At the r2SCAN with HSE06 band edges level, Sb on Sn's site in stannite Cu2CdSnSe4 in I-42m (in the growth that favours it most) shows a defect formation energy at the valence band maximum (q = +1) of 0.25 eV, a defect formation energy at the valence band maximum (q = 0) of 0.82 eV and a defect formation energy at the valence band maximum (q = -1) of 1.75 eV.

According to r2SCAN+rVV10 with HSE06 band edges, the O_Sb defect in ordered Ga₀.₂₅Al₀.₇₅Sb in P-43m, #215 (in the growth limit that most favours this defect) (remark: further charges may be stable) has a defect formation energy at the valence band maximum (q = +1) of 2.79 eV, a defect formation energy at the valence band maximum (q = 0) of 3.44 eV and a defect formation energy at the valence band maximum (q = -1) of 3.98 eV.

According to r2SCAN+rVV10 with HSE06 band edges, the F_S defect in Ta₂PdS₆ in C2/m, #12 (4i site, fractional coordinates 0.34, 0, 0.46, growth regime where this defect forms most readily) has a defect formation energy at the valence band maximum (q = +1) of 0.42 eV and a defect formation energy at the valence band maximum (q = 0) of 0.71 eV.

According to r2SCAN with HSE06 band edges, the Vac_O defect in Ca₃(PO₄)₂ in R-3m, #166 (lattice site 18h, frac. coords 0.16 0.84 0.57, in the growth limit where the defect forms most readily) (remark: further charges may be stable) has a defect formation energy at the valence band maximum (q = +2) of -5.55 eV, a defect formation energy at the valence band maximum (q = +1) of -1.64 eV and a defect formation energy at the valence band maximum (q = 0) of 1.26 eV.

At the r2SCAN+rVV10 with HSE06 band edges level, the Br_Se defect in YScSe₃ in C2/m, #12 (4i site, fractional coordinates 0.25, 0, 0.74, growth regime where this defect forms most readily) shows a defect formation energy at the valence band maximum (q = +1) of -1.07 eV and a defect formation energy at the valence band maximum (q = 0) of 0.35 eV.

At the r2SCAN with HSE06 band edges level, the Zn_Li defect in Li₄SeO₅ in C2/c, #15 (8f position, fractional coordinates 0.2, 0.34, 0.15, synthesis conditions most favouring the defect) (remark: further charges may be stable) shows a defect formation energy at the valence band maximum (q = +1) of -1.14 eV, a defect formation energy at the valence band maximum (q = 0) of 2.25 eV and a defect formation energy at the valence band maximum (q = -1) of 5.56 eV.

According to r2SCAN with HSE06 band edges, the N_S defect in ordered Hg₀.₅Zn₀.₅S in P-4m2, #115 (in the growth limit that most favours this defect) has a defect formation energy at the valence band maximum (q = -1) of 4.45 eV.

According to r2SCAN with HSE06 band edges, the Zr_La defect in BaLa₂O₄ in Pnma, #62 (4c site (0.07, 0.25, 0.89), most favorable growth conditions for this defect) (remark: further charges may be stable) has a defect formation energy at the valence band maximum (q = +1) of -3.10 eV and a defect formation energy at the valence band maximum (q = 0) of 1.44 eV.

At the r2SCAN with HSE06 band edges level, the U_Pb defect in PbUO₄ in Pbcm, #57 (in the growth limit that most favours this defect) (remark: further charges may be stable) shows a defect formation energy at the valence band maximum (q = -2) of 5.30 eV.

At the r2SCAN+rVV10 with HSE06 band edges level, the O_Sb defect in SrMg₂Sb₂ in P-3m1, #164 (in the growth limit that most favours this defect) shows a defect formation energy at the valence band maximum (q = +1) of 1.83 eV, a defect formation energy at the valence band maximum (q = 0) of 2.74 eV and a defect formation energy at the valence band maximum (q = -1) of 4.12 eV.

According to r2SCAN+rVV10 with HSE06 band edges, Sc vacancy in ScSbSe3 in R3m (in the growth that favours it most) (remark: further charges may be stable) has a defect formation energy at the valence band maximum (q = +1) of 1.69 eV, a defect formation energy at the valence band maximum (q = 0) of 1.57 eV, a defect formation energy at the valence band maximum (q = -1) of 1.58 eV, a defect formation energy at the valence band maximum (q = -2) of 1.62 eV and a defect formation energy at the valence band maximum (q = -3) of 1.71 eV.

At the r2SCAN with HSE06 band edges level, the Ti_Ta defect in CsTa₃O₆(SeO₃)₂ in P-3m1, #164 (2d (1/3, 2/3, z) with z = 0.3, growth limit where the defect's ΔHf is lowest) (remark: further charges may be stable) shows a defect formation energy at the valence band maximum (q = +1) of 0.37 eV and a defect formation energy at the valence band maximum (q = -1) of 2.33 eV.

According to r2SCAN with HSE06 band edges, the Li_Zn defect in stannite Cu₂ZnGeS₄ (in the growth limit that most favours this defect) has a defect formation energy at the valence band maximum (q = 0) of 0.80 eV and a defect formation energy at the valence band maximum (q = -1) of 0.88 eV.

According to r2SCAN with HSE06 band edges, Al vacancy in AlTaO4 in C2/m (in the growth that favours it most) (remark: further charges may be stable) has a defect formation energy at the valence band maximum (q = +1) of 4.83 eV, a defect formation energy at the valence band maximum (q = 0) of 6.55 eV, a defect formation energy at the valence band maximum (q = -1) of 8.12 eV, a defect formation energy at the valence band maximum (q = -2) of 9.81 eV and a defect formation energy at the valence band maximum (q = -3) of 12.39 eV.

According to r2SCAN+rVV10 with HSE06 band edges, Br on Cl's site in C8H14ClGaN6S2 in P-1 (in equilibrium with the phases into which the crystal would decompose) has a defect formation energy at the valence band maximum (q = 0) of -0.01 eV.

According to r2SCAN+rVV10 with HSE06 band edges, the Eu_Bi defect in rhombohedral BiI₃ in R-3, #148 (atomic chemical potentials pinned by the products of host decomposition) (remark: further charges may be stable) has a defect formation energy at the valence band maximum (q = +2) of 1.19 eV, a defect formation energy at the valence band maximum (q = +1) of 0.90 eV, a defect formation energy at the valence band maximum (q = 0) of 0.79 eV and a defect formation energy at the valence band maximum (q = -1) of 2.07 eV.

According to r2SCAN+rVV10 with HSE06 band edges, the F_Te defect in CdZn₂Te₃ in Cc, #9 (4a site (0.13, 0.26, 0.87), most favorable growth conditions for the defect) has a defect formation energy at the valence band maximum (q = +1) of 0.80 eV, a defect formation energy at the valence band maximum (q = 0) of 2.31 eV and a defect formation energy at the valence band maximum (q = -1) of 3.02 eV.

According to r2SCAN+rVV10 with HSE06 band edges, the S_N defect in C₂₈H₁₆Cu₂FeN₁₂ in P-1, #2 (chemical potentials from equilibrium with the compound's decomposition products, position 2i, (x, y, z) = (0.2, 0.79, 0.02)) has a defect formation energy at the valence band maximum (q = +1) of 2.22 eV, a defect formation energy at the valence band maximum (q = 0) of 3.18 eV and a defect formation energy at the valence band maximum (q = -1) of 5.72 eV.

At the r2SCAN+rVV10 with HSE06 band edges level, the Ti_V defect in V₂O₅ in Pnma, #62 (equilibrated with the material's decomposition phases, lattice site 4c (0.07, 0.25, 0.11)) shows a defect formation energy at the valence band maximum (q = +2) of -1.39 eV, a defect formation energy at the valence band maximum (q = 0) of 2.30 eV and a defect formation energy at the valence band maximum (q = -1) of 3.64 eV.

According to r2SCAN+rVV10 with HSE06 band edges, the Li_Mg defect in ordered Mg₀.₅Hg₀.₂₅Cd₀.₂₅Se in I-42m, #121 (in the growth limit that most favours this defect) has a defect formation energy at the valence band maximum (q = +1) of 0.88 eV, a defect formation energy at the valence band maximum (q = 0) of 1.00 eV and a defect formation energy at the valence band maximum (q = -1) of 1.38 eV.

According to r2SCAN with HSE06 band edges, the Ru_Ba defect in tetragonal BaTiO₃ in P4mm, #99 (in the growth limit that most favours this defect) (remark: further charges may be stable; By its imaginary polar vibration the perfect crystal would distort at 0 K, and these numbers are for the undistorted form) has a defect formation energy at the valence band maximum (q = +4) of -3.90 eV, a defect formation energy at the valence band maximum (q = +3) of -2.34 eV, a defect formation energy at the valence band maximum (q = +2) of -1.35 eV, a defect formation energy at the valence band maximum (q = 0) of 2.86 eV, a defect formation energy at the valence band maximum (q = -1) of 5.82 eV and a defect formation energy at the valence band maximum (q = -2) of 8.99 eV.

According to r2SCAN+rVV10 with HSE06 band edges, Ni on Cu's site in Cu2BeSiTe4 in I-42m (in the growth that favours it most) has a defect formation energy at the valence band maximum (q = +1) of 1.25 eV, a defect formation energy at the valence band maximum (q = 0) of 1.35 eV and a defect formation energy at the valence band maximum (q = -1) of 2.11 eV.

According to r2SCAN with HSE06 band edges, the As_P defect in CoP₂ in P2₁/c, #14 (Wyckoff position 4e (0.34, 0.63, 0.13), at the chemical potential limit most favorable to the defect) has a defect formation energy at the valence band maximum (q = 0) of 0.11 eV.

According to r2SCAN with HSE06 band edges, the Vac_O defect in Sr₂Ca(BO₃)₂ in R-3m, #166 (in the growth limit that most favours this defect) (remark: further charges may be stable; The perfect crystal gains by a distortion that a defect or a carrier set off in another calculation, so it is probably unstable at 0 K, and these numbers are for the undistorted form) has a defect formation energy at the valence band maximum (q = +2) of -4.06 eV, a defect formation energy at the valence band maximum (q = +1) of -1.39 eV and a defect formation energy at the valence band maximum (q = 0) of 1.65 eV.

At the r2SCAN with HSE06 band edges level, V vacancy in tetragonal zircon BiVO4 in I41/amd (in the growth that favours it most) shows a defect formation energy at the valence band maximum (q = 0) of 5.08 eV, a defect formation energy at the valence band maximum (q = -1) of 6.92 eV, a defect formation energy at the valence band maximum (q = -4) of 11.85 eV and a defect formation energy at the valence band maximum (q = -5) of 12.43 eV.

According to r2SCAN with HSE06 band edges, the Vac_O defect in Sr₇Hf(BO₃)₆ in R-3, #148 (18f position, fractional coordinates 0.01, 0.74, 0.8, synthesis conditions most favouring the defect) has a defect formation energy at the valence band maximum (q = +2) of -4.42 eV, a defect formation energy at the valence band maximum (q = +1) of -1.45 eV, a defect formation energy at the valence band maximum (q = 0) of 2.09 eV, a defect formation energy at the valence band maximum (q = -1) of 7.82 eV and a defect formation energy at the valence band maximum (q = -2) of 14.03 eV.

According to r2SCAN with HSE06 band edges, the Vac_F defect in La(CO₃)F in P-62m, #189 (1a site (0, 0, 0), most favorable growth conditions for the defect) (remark: The perfect crystal gains by a distortion that a defect or a carrier set off in another calculation, so it is probably unstable at 0 K, and these numbers are for the undistorted form; From another starting structure this defect rearranged the whole cell, so a lower form exists, its energies are upper limits, and its levels may be wrong) has a defect formation energy at the valence band maximum (q = +1) of -2.59 eV, a defect formation energy at the valence band maximum (q = 0) of 2.19 eV and a defect formation energy at the valence band maximum (q = -1) of 8.01 eV.

At the r2SCAN with HSE06 band edges level, the O_N defect in Mg₄TiN₄ in P-1, #2 (2i site, fractional coordinates 0.34, 0.32, 0.53, growth regime where this defect forms most readily) (remark: further charges may be stable) shows a defect formation energy at the valence band maximum (q = +1) of -1.91 eV.

At the r2SCAN with HSE06 band edges level, the Sb_Ge defect in stannite-type Cu₂ZnGeSe₄ (in the growth limit that most favours this defect) shows a defect formation energy at the valence band maximum (q = +1) of 0.65 eV, a defect formation energy at the valence band maximum (q = 0) of 1.15 eV and a defect formation energy at the valence band maximum (q = -1) of 2.06 eV.

At the r2SCAN with HSE06 band edges level, the Er_La defect in orthorhombic La₂TiO₅ (4c site (0.1, 0.25, 0.22), most favorable growth conditions for this defect) (remark: further charges may be stable) shows a defect formation energy at the valence band maximum (q = 0) of 0.40 eV.

At the r2SCAN+rVV10 with HSE06 band edges level, the Ga_Cu defect in ordered CuGa₀.₅Al₀.₅Te₂ in I-4, #82 (2a site (0, 0, 0), most favorable growth conditions for the defect) (remark: further charges may be stable) shows a defect formation energy at the valence band maximum (q = +2) of 0.11 eV and a defect formation energy at the valence band maximum (q = 0) of 1.51 eV.

According to r2SCAN with HSE06 band edges, the Ti_Ta defect in Ta₂O₃(TeO₃)₂ in P2₁/c, #14 (Wyckoff position 4e (0.37, 0.0, 0.6), at the chemical potential limit most favorable to the defect) has a defect formation energy at the valence band maximum (q = 0) of 1.82 eV, a defect formation energy at the valence band maximum (q = -1) of 2.87 eV and a defect formation energy at the valence band maximum (q = -2) of 7.33 eV.